DFT results

cubic Ce3AsS3 in P2_13 by DFT-r2SCAN (remark: the magnetic order is undecided) → total spin moment 3.00 μB per formula unit
PbV3O4F6 in Fm-3m by DFT-r2SCAN (remark: another spin order may be lower) → total spin moment 3.00 μB per formula unit
PtNi in R-3m by DFT (LDA) → total spin moment 0.96 μB per formula unit
Rb6ZnTe4 in P63mc by r²SCAN+rVV10 → total spin moment 0.00 μB per formula unit
tetragonal Gd2MoO2 (gadolinium molybdenum oxide) in I4/mmm by rMS-RPBEl (remark: another spin order may be lower) → total spin moment 18.04 μB per formula unit
orthorhombic V2TaMoO8 (vanadium tantalum molybdenum oxide) in Cmmm by MS2 (remark: another spin order may be lower) → total spin moment 5.00 μB per formula unit
thiospinel FeSc2S4 by DFT-r2SCAN → total spin moment 0.00 μB per formula unit
tetragonal Tl6PbCd9Te6F14 in I-4m2 by r²SCAN+rVV10 → total spin moment 0.00 μB per formula unit
trigonal NaCaMnBr6 (sodium calcium manganese bromide) in P312 by r²SCAN+U+rVV10 → total spin moment 4.00 μB per formula unit
Co9Si4B2 in I-42m by DFT-r2SCAN → total spin moment 6.37 μB per formula unit
monoclinic (SeCl3)(SO3Cl) in P2_1 by r²SCAN+D4 → total spin moment 0.00 μB per formula unit
tetragonal YCuCoGe2 (yttrium copper cobalt germanide) in I-4m2 by DFT (LDA) → total spin moment 0.30 μB per formula unit